Simulation summary

derived from the RPA on formation and cohesion (on PBEsol's orbitals) predicts that SnS4 [P1] has a ΔEf per S atom (RPA) of -0.35 eV.